[r2SCAN] ordered W0.5Mo0.5O3 (space group R3, rhombohedral): heat of formation = -2.17 eV per atom
[r2SCAN] AgAu4Lu3Y2 (space group R-3m, rhombohedral): heat of formation = -0.80 eV per atom
[PBE] Al2NP (space group R3m): heat of formation = -0.65 eV per atom
[PBE] Ge2NbO8Y (space group I-4, tetragonal) (remark: doubtful: it includes the strain energy of another functional's geometry): heat of formation = -2.25 eV per atom
[r2SCAN] Co2Ge3Pa3 (space group Cmcm, orthorhombic): heat of formation = -0.49 eV per atom
[PBEsol] Rb2O6IBr (space group R3m): heat of formation = -0.93 eV per atom
[HSE06+D3] tungsten difluoride dioxide (space group Fmm2, orthorhombic): heat of formation = -2.39 eV per atom
[r2SCAN] Fe3CoIr2Si2 (space group P-4m2): heat of formation = -0.40 eV per atom
[PBE] As4PbRh6 (space group P-6m2, hexagonal): heat of formation = -0.40 eV per atom
[r²SCAN+rVV10] CrSI (space group Pmmn): heat of formation = -0.86 eV per atom
[r2SCAN] Hg2Li2Zn (space group P4/m, tetragonal): heat of formation = -0.24 eV per atom
[r²SCAN+rVV10] Bi2C3CaHf4 (space group P-3m1, trigonal): heat of formation = -0.80 eV per atom
[r2SCAN] CMoSiW (space group Pmm2, orthorhombic): heat of formation = 0.04 eV per atom
[r²SCAN+D4] Br4Cl2CuNb (space group P1, triclinic): heat of formation = -1.02 eV per atom
[HSE06] FLi4N (space group R-3m, rhombohedral): heat of formation = -1.18 eV per atom
[PBE] BGaInP3 (space group P3m1, trigonal) (remark: doubtful: it includes the strain energy of another functional's geometry): heat of formation = -0.02 eV per atom
[r2SCAN] CoF3La2O3 (space group C2/c, monoclinic): heat of formation = -3.28 eV per atom
[r2SCAN] rock-salt holmium monotelluride (space group Fm-3m, cubic): heat of formation = -1.46 eV per atom
[r²SCAN+rVV10] Cl4Cs5N3 (space group P4/mmm, tetragonal): heat of formation = -1.64 eV per atom
[r2SCAN] Ho4O9Ra3 (space group R-3c, rhombohedral), non-spin-polarized: heat of formation = -3.47 eV per atom
[r2SCAN] H4PtTh2 (space group I4/mcm, tetragonal): heat of formation = -0.69 eV per atom
[PBE] ordered GeS0.25Se0.75 (space group Pmmm, orthorhombic): heat of formation = -0.20 eV per atom
[r²SCAN+U+rVV10] Ac2NiO6Re (space group R-3, rhombohedral): heat of formation = -2.69 eV per atom
[r²SCAN+rVV10] AgGe2S4Tm (space group Cm, monoclinic): heat of formation = -0.88 eV per atom
[r2SCAN] CsHfLuO4 (space group P-1, triclinic): heat of formation = -3.33 eV per atom
[PBEsol] Ni3Sn2Te2 (space group R-3m, rhombohedral): heat of formation = -0.15 eV per atom
[HSE06] BiO6Sr2Ta (space group P2_1/c, monoclinic): heat of formation = -2.58 eV per atom
[LDA] Be5Pt (space group F-43m, cubic): heat of formation = -0.49 eV per atom
[PBE] Li4Y3Mg3Si4 (space group Immm): heat of formation = -0.37 eV per atom
[PET-MAD-S 1.6 (machine-learned potential)] C2TaZr (space group P4/mmm, tetragonal): heat of formation = -0.88 eV per atom
[PBEsol] AlCuZr6 (space group Fm-3m, cubic): heat of formation = -0.16 eV per atom
[PBE+D3(BJ)] wurtzite copper(I) chloride (space group P6_3mc, hexagonal): heat of formation = -0.40 eV per atom; vs experiment: CuCl (zincblende, F-43m): formation enthalpy = -134.7 kJ/mol (298 K)